| formula | space group | method | remark | result |
|---|---|---|---|---|
| triclinic O12S3Sn2 | P-1 | r2SCAN shifted to the HSE06 gap | - | onset of direct absorption at 1 per μm 4.88 eV; theoretical onset above band gap 0.22 eV; direct absorption at 589 nm 0.00 per μm; efficiency of an ideal solar cell 0.5 μm thick by direct absorption 0.0 % |
| triclinic (H3O)C2O2Cl2F·5H2O | P-1 | r2SCAN+rVV10 shifted to the HSE06 gap | - | onset of direct absorption at 1 per μm 6.57 eV; theoretical onset above band gap 0.04 eV; onset of direct absorption at 10 per μm 6.93 eV; direct absorption at 589 nm 0.00 per μm; efficiency of an ideal solar cell 0.5 μm thick by direct absorption 0.0 % |
| triclinic C16H28Cl2F6P2Pd | P-1 | r2SCAN+rVV10 shifted to the HSE06 gap | - | onset of direct absorption at 1 per μm 4.29 eV; theoretical onset above band gap 0.30 eV; onset of direct absorption at 10 per μm 4.49 eV; direct absorption at 589 nm 0.00 per μm; efficiency of an ideal solar cell 0.5 μm thick by direct absorption 0.0 % |
| triclinic As2F14H2Pb | P-1 | r2SCAN+rVV10 shifted to the HSE06 gap | - | onset of direct absorption at 1 per μm 7.35 eV; theoretical onset above band gap 0.03 eV; onset of direct absorption at 10 per μm 7.47 eV; direct absorption at 589 nm 0.00 per μm; efficiency of an ideal solar cell 0.5 μm thick by direct absorption 0.0 % |
| monoclinic Br2CaI2Na2 | C2/m | r2SCAN+rVV10 shifted to the HSE06 gap | - | onset of direct absorption at 1 per μm 4.44 eV; theoretical onset above band gap 0.23 eV; onset of direct absorption at 10 per μm 5.25 eV; direct absorption at 589 nm 0.00 per μm; efficiency of an ideal solar cell 0.5 μm thick by direct absorption 0.0 % |
| monoclinic C13H12ClN3O3 | Cc | r2SCAN+rVV10 shifted to the HSE06 gap | - | onset of direct absorption at 1 per μm 3.47 eV; theoretical onset above band gap 0.17 eV; onset of direct absorption at 10 per μm 3.49 eV; direct absorption at 589 nm 0.00 per μm; efficiency of an ideal solar cell 0.5 μm thick by direct absorption 1.2 % |
| monoclinic C8H2Br4S2 | C2/c | r2SCAN+rVV10 shifted to the HSE06 gap | - | onset of direct absorption at 1 per μm 3.44 eV; theoretical onset above band gap 0.15 eV; onset of direct absorption at 10 per μm 3.46 eV; direct absorption at 589 nm 0.00 per μm; efficiency of an ideal solar cell 0.5 μm thick by direct absorption 1.4 % |
| triclinic C20H20N4 | P-1 | r2SCAN+rVV10 shifted to the HSE06 gap | - | onset of direct absorption at 1 per μm 3.82 eV; theoretical onset above band gap 0.04 eV; onset of direct absorption at 10 per μm 5.26 eV; direct absorption at 589 nm 0.00 per μm; efficiency of an ideal solar cell 0.5 μm thick by direct absorption 0.2 % |
| orthorhombic F6Pb2RbTl | Amm2 | r2SCAN shifted to the HSE06 gap | - | onset of direct absorption at 1 per μm 4.80 eV; theoretical onset above band gap 0.60 eV; onset of direct absorption at 10 per μm 5.31 eV; direct absorption at 589 nm 0.00 per μm; efficiency of an ideal solar cell 0.5 μm thick by direct absorption 0.0 % |
| C6H8NO3P | P21 | r2SCAN+rVV10 shifted to the HSE06 gap | - | onset of direct absorption at 1 per μm 5.09 eV; theoretical onset above band gap 0.01 eV; onset of direct absorption at 10 per μm 5.36 eV; direct absorption at 589 nm 0.00 per μm; efficiency of an ideal solar cell 0.5 μm thick by direct absorption 0.0 % |
| monoclinic As2BaO6Rb2 | C2/m | r2SCAN shifted to the HSE06 gap | - | onset of direct absorption at 1 per μm 5.24 eV; theoretical onset above band gap 0.00 eV; onset of direct absorption at 10 per μm 5.37 eV; direct absorption at 589 nm 0.00 per μm; efficiency of an ideal solar cell 0.5 μm thick by direct absorption 0.0 % |
| tetragonal Cl6GaPbY | P42nm | r2SCAN+rVV10 shifted to the HSE06 gap | - | onset of direct absorption at 1 per μm 4.17 eV; theoretical onset above band gap 0.13 eV; onset of direct absorption at 10 per μm 4.46 eV; direct absorption at 589 nm 0.00 per μm; efficiency of an ideal solar cell 0.5 μm thick by direct absorption 0.0 % |
| α-O2Te | - | r2SCAN shifted to the HSE06 gap | - | onset of direct absorption at 1 per μm 4.22 eV; theoretical onset above band gap 0.06 eV; onset of direct absorption at 10 per μm 4.51 eV; direct absorption at 589 nm 0.00 per μm; efficiency of an ideal solar cell 0.5 μm thick by direct absorption 0.0 % |
| RbK2TiBr6 | P1 | r2SCAN+U+rVV10 shifted to the HSE06 gap | - | onset of direct absorption at 1 per μm 3.92 eV; theoretical onset above band gap 1.20 eV; onset of direct absorption at 10 per μm 4.19 eV; direct absorption at 589 nm 0.00 per μm; efficiency of an ideal solar cell 0.5 μm thick by direct absorption 1.4 % |
| triclinic As2Ni2O7 | P1 | r2SCAN+U shifted to the HSE06 gap | - | onset of direct absorption at 1 per μm 4.72 eV; theoretical onset above band gap 0.39 eV; onset of direct absorption at 10 per μm 5.33 eV; direct absorption at 589 nm 0.00 per μm; efficiency of an ideal solar cell 0.5 μm thick by direct absorption 0.0 % |
| AgPbScF6 | P-31c | r2SCAN shifted to the HSE06 gap | - | onset of direct absorption at 1 per μm 5.63 eV; theoretical onset above band gap 0.49 eV; onset of direct absorption at 10 per μm 6.56 eV; direct absorption at 589 nm 0.00 per μm; efficiency of an ideal solar cell 0.5 μm thick by direct absorption 0.0 % |
| tetragonal CmOCl | P4/nmm | r2SCAN shifted to the HSE06 gap | - | onset of direct absorption at 1 per μm 5.72 eV; theoretical onset above band gap 0.39 eV; onset of direct absorption at 10 per μm 6.07 eV; direct absorption at 589 nm 0.00 per μm; efficiency of an ideal solar cell 0.5 μm thick by direct absorption 0.0 % |
| rhombohedral AsF6K | R-3 | r2SCAN shifted to the HSE06 gap | - | onset of direct absorption at 1 per μm 8.66 eV; theoretical onset above band gap 0.50 eV; onset of direct absorption at 10 per μm 9.03 eV; direct absorption at 589 nm 0.00 per μm; efficiency of an ideal solar cell 0.5 μm thick by direct absorption 0.0 % |
| monoclinic Na2O5S2 | P21/c | r2SCAN shifted to the HSE06 gap | - | onset of direct absorption at 1 per μm 4.90 eV; theoretical onset above band gap 0.01 eV; onset of direct absorption at 10 per μm 5.00 eV; direct absorption at 589 nm 0.00 per μm; efficiency of an ideal solar cell 0.5 μm thick by direct absorption 0.0 % |
| tetragonal HfMgMoO6 | P42nm | r2SCAN shifted to the HSE06 gap | - | onset of direct absorption at 1 per μm 3.48 eV; theoretical onset above band gap 0.40 eV; onset of direct absorption at 10 per μm 3.64 eV; direct absorption at 589 nm 0.00 per μm; efficiency of an ideal solar cell 0.5 μm thick by direct absorption 1.6 % |
| tetragonal Cl8PbSr3 | I4/mmm | r2SCAN+rVV10 shifted to the HSE06 gap | - | onset of direct absorption at 1 per μm 5.89 eV; theoretical onset above band gap 0.47 eV; onset of direct absorption at 10 per μm 5.93 eV; direct absorption at 589 nm 0.00 per μm; efficiency of an ideal solar cell 0.5 μm thick by direct absorption 0.0 % |
| trigonal NpO6SrZr | P-31c | r2SCAN shifted to the HSE06 gap | - | onset of direct absorption at 1 per μm 4.06 eV; theoretical onset above band gap 0.18 eV; onset of direct absorption at 10 per μm 5.06 eV; direct absorption at 589 nm 0.00 per μm; efficiency of an ideal solar cell 0.5 μm thick by direct absorption 0.0 % |
| triclinic C14H18Cl2N2O2 | P-1 | r2SCAN+rVV10 shifted to the HSE06 gap | - | onset of direct absorption at 1 per μm 3.84 eV; theoretical onset above band gap 0.03 eV; onset of direct absorption at 10 per μm 3.88 eV; direct absorption at 589 nm 0.00 per μm; efficiency of an ideal solar cell 0.5 μm thick by direct absorption 0.2 % |
| tetragonal O4TmV | I41/amd | r2SCAN shifted to the HSE06 gap | 4f levels left out | onset of direct absorption at 1 per μm 4.84 eV; theoretical onset above band gap 0.37 eV; onset of direct absorption at 10 per μm 5.23 eV; direct absorption at 589 nm 0.00 per μm; efficiency of an ideal solar cell 0.5 μm thick by direct absorption 0.0 % |
| Rb2CeO3 | C2/m | r2SCAN shifted to the HSE06 gap | - | onset of direct absorption at 1 per μm 4.14 eV; theoretical onset above band gap 0.12 eV; onset of direct absorption at 10 per μm 4.32 eV; direct absorption at 589 nm 0.00 per μm; efficiency of an ideal solar cell 0.5 μm thick by direct absorption 0.0 % |